Simulation summary

At the r²SCAN+rVV10 level, C8H5BrN2S [P-1] shows a mean Bader basin volume (C) of 9.8 Å³, a mean Bader basin volume (H) of 6.2 Å³, a mean Bader basin volume (N) of 15.9 Å³, a mean Bader basin volume (S) of 23.1 Å³ and a mean Bader basin volume (Br) of 33.0 Å³.

At the r²SCAN+U level, CrEuGeO5 [Pbam] shows a formation energy of -2.56 eV/atom.

At the r2SCAN meta-GGA level, Bi4BrNbO8 [Pbcn] shows a theoretical least direct gap with spin-orbit coupling of 1.98 eV.

At the r2SCAN meta-GGA level, Ir6MgSi4 [P-6m2] shows a states at the Fermi level per eV per atom of its element (Ir 5d) of 0.35 and a states at the Fermi level per eV per atom of its element (Si 3p) of 0.12.

According to r2SCAN meta-GGA, SiC2 (silicon dicarbide) [P4_2/mmc] has a magnetic moment of 0.00 μB/atom.

According to r²SCAN+rVV10 shifted to the HSE06 gap, C5H7Cl3N2O [P2_1/c] has a refractive index at 589 nm (at 34° from c) of 1.55, a refractive index at 589 nm (along b) of 1.94 and a refractive index at 589 nm (at 29° from a) of 1.97.

According to r²SCAN with HSE06 band edges, a F atom occupying an O lattice site (F_O) in BaGa2Ge2O8 [P2_1/c] (lattice site 4e (0.43, 0.19, 0.57), growth environment where the defect forms most readily) has a formation energy with Fermi level at valence band top (charge +1) of -2.10 eV, a formation energy with Fermi level at valence band top (charge 0) of 2.24 eV and a formation energy with Fermi level at valence band top (charge -1) of 5.71 eV.

At the r2SCAN meta-GGA level, the neutral O vacancy (V_O) in melilite-type Ge2OS6Sr2Zn (oxygen chemical potential at its upper limit) shows a formation energy of 3.68 eV.

At the r2SCAN meta-GGA level, ordered Mg0.5Cd0.5S [R3m] (calculated at 300 K) shows a lattice thermal conductivity (a) of 15 W/(m K), a lattice thermal conductivity (b) of 15 W/(m K) and a lattice thermal conductivity (c) of 9.5 W/(m K).

At the r2SCAN meta-GGA level, Cu8O7 [Cm] shows a bulk over shear modulus of 5.67, a longitudinal sound speed of 5.05 km/s, a transverse sound speed of 1.91 km/s, a mean sound speed of 2.17 km/s, a Debye temperature of 289 K and a minimum lattice thermal conductivity of 0.99 W/(m K).

According to r²SCAN+rVV10, C4H8N4 [P2_1/c] has an electron density of states mass of 2.3 m_e, an effective density of conduction states at 300 K of 8.5e+19 per cm³, a distance to the next conduction band of 0.04 eV, a hole mass of 6.0 m_e, a hole density of states mass of 7.5 m_e and an effective density of valence states at 300 K of 5.2e+20 per cm³.

At the AM05 level, NaCl-type sodium iodide shows an elastic constant C33 of 28.2 GPa, an elastic constant C44 of 6.7 GPa and an elastic constant C66 of 6.7 GPa. When it is measured, the C44 is 7.2 GPa (single crystal).

According to r²SCAN+rVV10, AtMnO2Sb [P2_1/m] has an energy above hull of 97 meV/atom, a density of 6.42 g/cm³ and a formation energy with spin-orbit coupling of -1.235 eV/atom.

At the r2SCAN meta-GGA level, LaSc [P4/mmm] shows a states at the Fermi level of 1.11 per eV per atom.

At the r2SCAN meta-GGA level, O4SnZr [Cmmm] (calculated at 600 K) shows a frequency below which heat is carried in 100 nm grains (50%) of 119 cm-1 and a frequency below which heat is carried in 100 nm grains (90%) of 288 cm-1.

According to r2SCAN meta-GGA, La3Pd4P4 [Immm] has a states at the Fermi level of 0.34 per eV per atom.